Computed values

At the r²SCAN level, monoclinic zinc tantalate (P2₁/c) shows a volume of the unit cell (Z = 2) of 205.4 Å³.
At the rVV10 level, C10H8N2Te2 (P21/c) shows a volume of the unit cell of 541.7 Å³ and a number of formula units Z of 2.
At the GGA-PBEsol level, tetragonal PbFBr (P4/nmm) shows a volume of the unit cell (6 atoms) of 129.5 Å³ and a volume per atom of 21.58 Å³.
At the r²SCAN level, Fe6Ga (C2/m) shows a volume of the unit cell of 167.2 Å³, a number of formula units Z of 2 and a volume per atom of 11.94 Å³.